With r2SCAN+rVV10, we obtain for Y5C3 in R-3m, No. 166 a maximum local magnetic moment of 0.07 μ_B, a spontaneous magnetization of 0.09 T and a magnitude of the spin polarization at the Fermi level of 50 %.
With r2SCAN+U, we obtain for Na3Fe6O10 in P1 a maximum local magnetic moment of 4.00 μ_B and a magnetic energy difference ΔE = E_other − E_FM (lowest-energy other order) of -24 meV per magnetic atom.
Calculations on Ca3Ni7Cu2 in R-3m, No. 166 with r2SCAN (remark: the magnetic order is undecided) yield a maximum local magnetic moment of 0.35 μ_B, a spontaneous magnetization of 0.10 T, a magnitude of the spin polarization at the Fermi level of 35 % and a magnetic energy difference ΔE = E_other − E_FM (lowest-energy other order) of 4 meV per magnetic atom.
Calculations on Fe2Se3 in Imm2 with r2SCAN yield a maximum local magnetic moment of 3.39 μ_B, a spontaneous magnetization of 0.00 T and a magnetic energy difference ΔE = E_other − E_FM (lowest-energy other order) of -502.7 meV per magnetic atom.